Simulation summary

[r2SCAN+rVV10] TeO (P21): unit-cell volume = 1682 Å³, number of formula units Z = 40, volume per atom = 21.02 Å³
[r2SCAN] TiPtGa (P63/mmc): volume of the unit cell (Z = 2) = 91.68 Å³
[r2SCAN] Mn2Rh (I4/mmm): unit cell volume (Z = 2) = 84.60 Å³
[LAK] NbZrN2 (P-6m2): cell volume = 47.08 Å³, number of formula units Z = 1, volume per atom = 11.77 Å³
[r2SCAN] L12 TaIr3 (Pm-3m): unit-cell volume = 59.24 Å³, number of formula units Z = 1, volume per atom = 14.81 Å³
[r2SCAN] Cu3Ti-type Cu3Sn: unit cell volume (8 atoms) = 112.2 Å³, volume per atom = 14.03 Å³
[PBEsol] ScBiSe3 (P2_1/m): cell volume (Z = 2) = 271.4 Å³, volume per atom = 27.14 Å³
[MACE-MPA-0 (machine-learned potential)] RbInPdO3 (Imm2): volume of the conventional unit cell = 178.9 Å³, number of atoms in the cell = 12, volume per atom = 14.91 Å³
[optB88-vdW] Ti2WCu6 (P6/mmm): unit-cell volume = 118.2 Å³, number of formula units Z = 1, volume per atom = 13.13 Å³
[PBEsol] PbHgSnS3 (P3m1): volume of the conventional unit cell = 138.5 Å³, number of atoms in the cell = 6
[r2SCAN+rVV10] Tl2Sb2S (R-3m): unit cell volume (hexagonal axes) = 479.4 Å³, number of formula units Z = 3
[r2SCAN+SOC] Pd3In (Pm-3m): unit-cell volume (Z = 1) = 63.92 Å³, volume per atom = 15.98 Å³
[r2SCAN] Zr3Ti3CoS2 (P-62m): unit-cell volume (9 atoms) = 145.7 Å³, volume per atom = 16.19 Å³
[PBE+D3] ordered Mg0.5Zn0.5O (Cmmm): cell volume V (16 atoms) = 201.9 Å³
[PW91] Ca2OsH6 (Fm-3m): unit cell volume (36 atoms) = 379.0 Å³
[r2SCAN+U] CuSiO3 (Pbcn): volume of the conventional unit cell (40 atoms) = 444.8 Å³
[PBEsol] TiNbAl (P63/mmc): unit-cell volume (6 atoms) = 97.84 Å³
[PBEsol] BeCu4S4Te (R3m): cell volume (hexagonal axes) = 523.7 Å³, number of formula units Z = 3
[RPBE] D019 YAl3 (P6_3/mmc): cell volume V (8 atoms) = 161.9 Å³
[PET-OMat-S (machine-learned potential)] Ga8P4AsNSb2 (Cm): unit cell volume (Z = 2) = 702.4 Å³
[r2SCAN+rVV10] Na4Al3BS8 (P-4): volume of the unit cell = 333.0 Å³, number of formula units Z = 1
[r2SCAN] MgPt5Ga (P4/mmm): volume of the conventional unit cell = 111.3 Å³, number of formula units Z = 1, volume per atom = 15.90 Å³
[GFN1-xTB (tight binding)] Pt2SSe3 (P21/m) (remark: doubtful: it relaxed to a cell whose proportions differ from the given one's by over 8%): volume of the conventional unit cell = 230.6 Å³, number of formula units Z = 2, volume per atom = 19.22 Å³
[SevenNet-0 (machine-learned potential)] β-CsCl: unit cell volume = 342.2 Å³, number of formula units Z = 4
[PET-OMAD-S (machine-learned potential)] MgZnSe2 (P-4m2): unit cell volume = 96.90 Å³, number of formula units Z = 1
[r2SCAN] Sc4In3N7 (I4mm): unit cell volume = 336.3 Å³, number of formula units Z = 2
[LDA] WIr (P4/nmm): volume of the conventional unit cell = 117.7 Å³, number of atoms in the cell = 8, volume per atom = 14.71 Å³
[r2SCAN] Na5ClF4 (C2/m): unit cell volume (20 atoms) = 287.4 Å³
[PET-OMat-S (machine-learned potential)] cubic ReO3 (Pm-3m): unit cell volume = 54.46 Å³, number of atoms in the cell = 4
[r2SCAN] TbCr4Al8 (I4/mmm): volume of the conventional unit cell (Z = 2) = 422.0 Å³
[SevenNet-l3i5 (machine-learned potential)] Ni8SiGe3 (P-6m2): conventional cell volume = 139.4 Å³, number of formula units Z = 1
[TM] V3P (Pm-3n): cell volume V = 97.27 Å³, number of formula units Z = 2